BaI2 (P-62m); DFT (PBE); crystallographic density Dx 5.03 g/cm³; decomposition energy (negative if stable) 15 meV atom⁻¹; atomization energy per atom 3.32 eV per atom; vs measured: BaI2 (Pnma): cohesive energy = 3.55 eV per atom (heats of formation); BaI2 (orthorhombic, Pnma): density = 5.236 g/cm³
CrFeRhGe (I-4m2); DFT (r2SCAN); crystallographic density Dx 8.86 g/cm³; decomposition energy (negative if stable) 151 meV atom⁻¹; atomization energy per atom 4.50 eV per atom; D(EF) 0.47 per eV per atom
Li3GaAl2O6 (#96); DFT (r2SCAN); crystallographic density Dx 3.13 g/cm³; decomposition energy (negative if stable) 16 meV atom⁻¹; atomization energy per atom 5.35 eV per atom
Ba2SrMoO6 (R-3); DFT (r2SCAN); crystallographic density Dx 5.83 g/cm³; atomization energy per atom 5.72 eV per atom
GdRh2BeSi (#107); DFT (r2SCAN); crystallographic density Dx 8.45 g/cm³; decomposition energy (negative if stable) 0 meV atom⁻¹; atomization energy per atom 5.59 eV per atom; D(EF) 0.47 per eV per atom
LiFeF4 (#113); r2SCAN+U; crystallographic density Dx 3.48 g/cm³; decomposition energy (negative if stable) 3 meV atom⁻¹
Na2ClF (P4/mmm); DFT (PBEsol); crystallographic density Dx 2.323 g/cm³; mean nearest-neighbour distance 2.607 Å; average distance d_avg from Cl to the 6 nearest atoms 2.618 Å; average distance d_avg from F to the 6 nearest atoms 2.618 Å
zinc-blende ZnS (#216), -1% biaxial strain in the (001) plane; DFT (PBEsol); crystallographic density Dx 4.258 g/cm³; mean nearest-neighbour distance 2.311 Å; min. Zn–1NN distance 2.311 Å; longest Zn–neighbour distance in the first coordination sphere 2.311 Å; vs measured: unstrained ZnS (cubic, F-43m): density = 4.079 g/cm³ (single crystal, 302 K)